Q: What does r2SCAN give for the Bi3AgZr5 (10-10) surface (P6_3/mcm, no. 193)?
A: The WF is 4.02 eV.